Simulation summary

PBEsol predicts that tetragonal Fe6GeSi in P4/mmm has a density of states within about 0.4 eV of the Fermi level of 0.945 states/eV per atom, a spin polarisation near the Fermi level of -50.62 % and a largest spin moment on one atom of 2.134 μB.